DFT results

Q: What does PBE give for trigonal zinc silicon nitride (space group P3m1)?
A: The bulk elastic modulus is 167 GPa.

Task: estimate the LDA result for elemental silicon.
Answer: ε∞ (isotropic average) 13.37, directionally averaged long-wavelength refractive index 3.657 and birefringence n∥ − n⊥ relative to the optic axis 0.000
In the lab, it shows an electronic permittivity of 12 (diamond) and a refractive index of 3.42 (infrared).

Q: What does MACE-MPA-0 (machine-learned potential) give for monoclinic CoAu2AgSn4 (space group P2/m) (uniaxially strained by +0.5% along [010])?
A: The atomic volume is 22.0 Å3/atom.

Task: estimate the optB86b-vdW result for trigonal PdNiSn2 (space group P-3m1).
Answer: ΔEf -0.41 eV atom⁻¹